We ran PET-OMat-S (machine-learned potential) on AlAs4Ga3 in R3m, #160 and found that its volume of the unit cell (hexagonal axes, 24 atoms) is 569.8 Å³. We ran PBE on Al2As3Ga2Sb in R3m, #160 and found that its unit cell volume (hexagonal axes, 24 atoms) is 607.2 Å³. We ran PET-MAD-S 1.6 (machine-learned potential) on N4Nb2TaV in Pmm2, #25 and found that its unit cell volume is 82.69 Å³ and its number of formula units Z is 1. We ran r2SCAN on Fe4N in Pm-3m (remark: doubtful) and found that its cell volume is 54.77 Å³ and its number of formula units Z is 1. When CuNa2Se4Ta in Pma2, #28 is calculated with HSE06, the unit cell volume (Z = 2) is 580.2 Å³. We ran r2SCAN on divanadium trioxide in Ia-3, #206 and found that its volume of the conventional unit cell (Z = 16) is 818.4 Å³. We ran r²SCAN+D3(BJ) on BrCN in I4mm, #107 and found that its unit-cell volume (6 atoms) is 156.6 Å³. When Ge4Si3Sn in P3m1, #156 is calculated with GFN1-xTB (tight binding), the unit cell volume is 388.2 Å³ and the number of atoms in the cell is 16. When wurtzite gallium(III) antimonide in P6_3mc, #186 is calculated with SevenNet-0 (machine-learned potential), the unit cell volume is 120.1 Å³ and the number of atoms in the cell is 4. We ran PBEsol on AlGa3In4N8 in P-4, #81 and found that its cell volume is 210.6 Å³, its number of atoms in the cell is 16 and its volume per atom is 13.16 Å³. When MnNi7 in Fm-3m, #225 is calculated with r2SCAN, the conventional cell volume (32 atoms) is 346.7 Å³. When BaRhIn2 in Cmcm is calculated with r2SCAN, the unit-cell volume is 418.3 Å³ and the number of atoms in the cell is 16. We ran r2SCAN on B4TaTi in R-3m, #166 and found that its cell volume (hexagonal axes, 36 atoms) is 328.3 Å³ and its volume per atom is 9.120 Å³. We ran LDA on Al2N4SnZn in Pm, #6 and found that its volume of the unit cell (Z = 1) is 93.54 Å³. We ran PBEsol on D022 Pd3V (remark: not the ground state) and found that its conventional cell volume (8 atoms) is 112.3 Å³. When BaO6PbTa2 in P4/mmm, #123 is calculated with r2SCAN, the unit-cell volume (10 atoms) is 135.6 Å³.